Compound & Symmetry & Method & Result \\
\hline
Sc3Ni8Zn & R3m & r2SCAN & V$_{zz}$(Zn) -0.19 ×10²¹ V/m²; EFG asymmetry (Zn) 0.00; absolute value of eQV_zz/h at the zinc nucleus 0.560 MHz; frequency of the uppermost Zn NQR line 0.168 MHz \\
BaMg$_{2}$InGa & I4mm & r2SCAN & V$_{zz}$(Ba) 6.66 ×10²¹ V/m²; EFG asymmetry (Ba) 0.00; absolute value of eQV_zz/h at the barium nucleus 38.0 MHz; frequency of the uppermost Ba NQR line 19.0 MHz; V$_{zz}$(Mg) 0.46 ×10²¹ V/m²; EFG asymmetry (Mg) 0.14 \\